crystal	symmetry	system	theory	cell volume per atom [A^3/atom]
K2BaHgF6	P21/c, #14	-	DFT-r2SCAN	19.2
CaNb2Ir2	I4/mmm, #139	-	DFT-r2SCAN	20.6
In2Al3N5	R-3m, #166	under 5 GPa	DFT-PBEsol	9.8
barium metatantalate	P-31m, #162	-	DFT-r2SCAN	15.7